{"formula": "amorphous (Bi₂O₃)₀.₃₃₃(PbO)₀.₄₈(ZrO₂)₀.₁₈₇", "xc": "r2SCAN+rVV10", "remark": "a learned potential made the glass; the cells have voids; this method failed its lab check; its conductivities tend to be low", "Allen-Feldman thermal conductivity (100 K) [W/(m K)]": 0.222, "Allen-Feldman thermal conductivity (150 K) [W/(m K)]": 0.294, "Allen-Feldman thermal conductivity (200 K) [W/(m K)]": 0.346, "Allen-Feldman thermal conductivity (250 K) [W/(m K)]": 0.381, "Allen-Feldman thermal conductivity (400 K) [W/(m K)]": 0.433, "Allen-Feldman thermal conductivity (500 K) [W/(m K)]": 0.448}
{"formula": "rhombohedral NiPd₃As₈", "sg": "R3̄, no. 148", "xc": "r²SCAN", "nearest neighbours (As–As) [Å]": 2.40, "nearest neighbours (Ni–As) [Å]": 2.42, "nearest neighbours (Pd–As) [Å]": 2.49}
{"formula": "orthorhombic PbYCuSe₂S", "sg": "Cmcm, no. 63", "xc": "HSE", "theoretical least direct gap [eV]": 2.48, "theoretical band gap with spin-orbit coupling [eV]": 1.96, "theoretical least direct gap with spin-orbit coupling [eV]": 2.21}
{"formula": "monoclinic Mg₅Ga₂", "sg": "C2/c, no. 15", "xc": "r²SCAN", "width of hyperbolic range [eV]": 0.00, "mean interband ε2 from 800 to 2500 nm": 62}